DFT results

| crystal | space group | system | functional | remark | result |
|---|---|---|---|---|---|
| SrNiRhSb2 | P4/nmm | - | r2SCAN | - | principal EFG component Vzz at the Sr site 1.70 ×10²¹ V/m²; asymmetry parameter of the electric field gradient at Sr 0.00; abs(CQ) for Sr 12.6 MHz; position of the highest-frequency peak in the strontium NQR spectrum 2.09 MHz; principal EFG component Vzz at the Ni site -0.54 ×10²¹ V/m²; asymmetry parameter of the electric field gradient at Ni 0.00 |
| I-42d AgInSe2 (110)/P-4m2 AlInAs2 (100) [zincblende (110)] interface | - | - | r²SCAN+rVV10 with dielectric-dependent hybrid r²SCAN band edges | not checked against measurements | valence-band edge of AgInSe2 above that of AlInAs2 -0.51 eV; conduction-band edge of AgInSe2 above that of AlInAs2 -1.06 eV |
| Cr3CuO8 | C2/m | - | r²SCAN+U | - | on-site magnetic moment m_Cu -0.12 μ_B |
| AgPrSb2 | P4/nmm | - | r²SCAN+rVV10 | - | incompressibility 71 GPa |
| VTi3Li3O8 | C2/m | - | HSE06 | - | theoretical energy band gap 1.23 eV |
| AlIrFeZr | F-43m | - | r2SCAN | - | phonon cut-off frequency ν_max 374 cm⁻¹; highest zone-centre LO frequency 311 cm⁻¹; arithmetic mean of the phonon frequencies 216 cm⁻¹; Debye temperature θD from the average phonon frequency 414 K; largest phonon DOS gap 22 cm⁻¹; zero-point vibrational energy (ZPVE) 40.1 meV per atom |
| ScBiTe3 | R3m | - | r²SCAN+rVV10 | - | electron effective mass for density of states calculations 3.1 m_0; electron effective density of states (Nc) at 300 K 1.4e+20 per cm³; energy of the next conduction band above the lowest one 0.42 eV; mh* 0.49 m_0; hole DOS effective mass 0.61 m_0; 300 K effective density of valence-band states NV 1.2e+19 per cm³ |
| cesium heptafluoroxenate(VI) (CsXeF7) | P213 | - | r2SCAN | - | shear modulus G 7.1 GPa; Young's modulus 18.5 GPa; Poisson coefficient 0.31; crystal density 4.26 g/cc; bulk modulus 16.1 GPa; elastic anisotropy index Aᵁ 0.00 |
| Zr2HfC2 | C2/c | - | r2SCAN | - | E_f -0.85 eV per atom |
| NaPuMoO8S | I-4 | - | r²SCAN shifted to the HSE06 gap | - | refractive index n (λ → ∞) 1.90; high-frequency dielectric constant 3.61; real part of the complex refractive index at 589 nm 1.94; Δn (long-wavelength limit) 0.046; birefringence Δn at 589 nm 0.060; Vd 25 |
| ZrNbW4 | F-43m | - | r2SCAN | - | perceptual lightness L* 81; color coordinate a* -1; CIELAB b* 0.00; CIELAB chroma 1 |
| HgSn3Pb2Se6 | Cm | on the lattice of Pb2Sn3HgS6 | vdW-DF-cx | - | theoretical energy band gap 0.00 eV |